| formula | space group | case | functional | remark | result |
|---|---|---|---|---|---|
| amorphous Ta71Si22Ti7 oxide | - | - | r2SCAN+rVV10 | a learned potential made the glass | mass density (ρ) 6.174 g cm⁻³; Young's modulus of elasticity 86.807 GPa; average coordination number of the cations 5.133; bond length averaged over all bonds 1.883 angstrom; E_form -3.022 eV/atom |
| monoclinic C₁₇H₁₆HgO₂S₂ | No. 4 | - | r2SCAN+rVV10 shifted to the HSE06 gap | - | static refractive index n(0) 1.97; electronic dielectric constant 3.87; index of refraction n for 589 nm light 2.09; optical anisotropy Δn in the long-wavelength limit 0.118; birefringence at 589 nm 0.117; Abbe coefficient 7.7 |
| rhombohedral InAuPd₂Sc₄ | No. 166 | - | DFT (r2SCAN) | - | ratio of absorption cross-section to particle volume for a small sphere suspended in water at wavelengths of 400 to 700 nm 23 μm²/μm³; ratio of absorption cross-section to particle volume for a small sphere suspended in water at wavelengths of 700 to 1350 nm 10 μm²/μm³ |
| hexagonal SnPt₃ | No. 187 | - | DFT (PBEsol) | - | net magnetization 0.00 Bohr magnetons per atom |
| GaN covered by Al₀.₆Pr₀.₄O₁.₅ | - | - | DFT (r2SCAN) | a learned potential made the glass | density of the insulating layer 4.57 g cm⁻³; ε_inf (insulator) 3.27 |
| orthorhombic Zn₃V₂O₁₈P₄ | No. 42 | - | DFT (r2SCAN) | - | frequency ω of the strongest infrared-active mode 903 1/cm; integrated molar absorption coefficient of the strongest IR band 5236 km/mol; combined IR intensity of all vibrational modes 26331 km/mol; highest polar LO phonon frequency 1354 1/cm |
| beta-LaSc₃B₄O₁₂ | No. 155 | at 600 K | DFT (r2SCAN) | - | frequency at 50% cumulative lattice thermal conductivity 114 1/cm; frequency at 90% cumulative lattice thermal conductivity 415 1/cm |
| orthorhombic Ta₃LaO₉ | No. 62 | antisite La on the Ta sublattice (La_Ta), site 8d at 0.22 0.0 0.28 | DD-RSH-CAM | further charges may be stable | ε(2+/2-) − Ev 1.86 eV; Ec − ε(2+/2-) 3.42 eV |
| MgGe2Br6 | C2/m | - | r2SCAN+rVV10 | - | absolute value of the nuclear quadrupole coupling constant of germanium 3.21 MHz; highest NQR transition frequency for Ge 0.529 MHz |
| PbInVCl6 | P312 | - | r2SCAN+U+rVV10 | - | μ_V 1.77 μB |
| rhombohedral TaScPbBaO₆ | No. 160 | - | DFT (r2SCAN) | - | E_f -3.05 eV/atom |
| Zr5Co | P4/mmm | - | PET-OMat-S (machine-learned potential) | - | average volume per atom 20.8 Å3/atom |
| monoclinic AgP₃Se₆ | No. 5 | - | DFT (r2SCAN) | - | powder SHG coefficient 58.8 pm/V; maximum SHG coefficient d for parallel pump and harmonic polarizations 113 pm/V; Miller's rule coefficient Δ 0.079 pm/V |
| cubic TaYBa₂O₆ | No. 225 | - | RPBE | - | E_f -2.99 eV/atom |
| rhombohedral BiY₂Sb | No. 166 | - | PBEsol+SOC | - | intrinsic resistivity at 300 K 22.0 μΩ cm |
| monoclinic Sn₂Sc₆SiTe₃ | No. 12 | at 2 GPa | HSEsol+SOC | - | density of states within about 0.4 eV of the Fermi energy 0.178 states/eV per atom |